Computed values

Na2VOF4 (space group C2/c)
functional: r2SCAN+U
rate of change of the band gap with pressure: 1.1 meV/GPa
calculated ∂Eg/∂(ln V): -0.05 eV
calculated logarithmic volume derivative of the minimum direct bandgap: -0.05 eV
logarithmic volume derivative of the magnetic moment: 0.10
incompressibility K: 44.0 GPa

Al3CrMoSi (space group P2/c, monoclinic)
functional: r²SCAN
average formation energy E_f for a vacancy set: 2.03 eV